Simulation summary

| compound | symmetry | system | method | remark | result |
|---|---|---|---|---|---|
| CuAu3Li16 | I4/m | - | r2SCAN meta-GGA | - | D(E) averaged from about 0.4 eV below to about 0.4 eV above EF 0.333 states/eV per atom; E_mix (ref. AuLi₄ and CuLi₄, both I4/m) 0.506 meV atom⁻¹ |
| amorphous Ge20Te67S13 | - | - | r2SCAN+rVV10 | a learned potential made the glass | density ρ 5.108 g/cm³; elastic modulus (E) 19.863 GPa; mean coordination number (MCN) 2.503; average bond length 2.629 Å; formation energy per atom 0.018 eV atom⁻¹ |
| CuGaTeS | I2₁2₁2₁, No. 24 | absolute temperature 600 K | r2SCAN meta-GGA | - | frequency ω at which the normalized cumulative κL reaches 50% 36 1/cm; frequency ω at which the normalized cumulative κL reaches 90% 58 1/cm |
| CaPtSi | P2₁3, No. 198 | positive charge carriers (holes) | r2SCAN + SOC | The undoped crystal's own electrons and holes change the coefficient by 10 μV/K or more up to 10²¹ per cm³ at 300 K, up to 10²¹ at 600 K and up to 10²¹ at 900 K, and the second set's often at heavier doping and lower temperature too. Those values hang on the overlap, and on giving electrons and holes the same relaxation time. HSE06 gives these bands no gap | peak τ-scaled power factor σS²/τ at 300 K 1.1 ×10¹⁰ W/(m K² s); peak τ-scaled power factor σS²/τ at 600 K 4.3 ×10¹⁰ W/(m K² s); peak τ-scaled power factor σS²/τ at 900 K 9.5 ×10¹⁰ W/(m K² s) |
| Au7Ge | Fm-3m | - | HSE06 hybrid DFT | - | calculated energy gap 0.00 eV |
| spinel FeCr₂S₄ | Fd3̄m, No. 227 | - | HSE06+D3 | D3 may have made this false | calculated energy gap 1.70 eV |
| C₂Cl₆Se | P2₁/m, No. 11 | at 3 GPa | G0W0+BSE | - | lowest direct exciton binding energy 1.199 eV; E_opt (first bright exciton) 2.057 eV |
| Mg₃Zn₃S₂Se₂Te₂ | P1, No. 1 | - | GGA-PBEsol | - | mean high-frequency relative permittivity 6.169; n_avg (long-wavelength limit, mean over directions) 2.484 |
| Sc₈IrSn₂ | C2/m, No. 12 | Sn-119 Mossbauer data | r2SCAN meta-GGA | - | Sn Mössbauer isomer shift with respect to CaSnO₃ or SnO₂ 1.70 mm/s; Mössbauer quadrupole splitting of tin -0.86 mm/s; EFG tensor eigenvalue Vzz for Sn 10.3 ×10²¹ V/m²; Sn quadrupolar asymmetry parameter ηQ 0.30 |
| GeHfO3 | Pm-3m | at 3 GPa | TASK | - | calculated energy gap 2.32 eV |
| Hf₄IrAg | P4/mmm, No. 123 | - | r2SCAN meta-GGA | - | EFG tensor eigenvalue Vzz for Ag -6.03 ×10²¹ V/m²; Ag quadrupolar asymmetry parameter ηQ 0.00 |
| Cs3Nb2S11 | P21/c | - | r2SCAN+rVV10 | - | hole effective mass along [010] 3.7 m0; mh* (2° from c) 8.0 m0 |